Simulation summary

GeSi₂S₆ (C2/c), (1 1 -1) surface, S termination above S and SiS, from the bulk band edges by r2SCAN → surface ionization energy 6.29 eV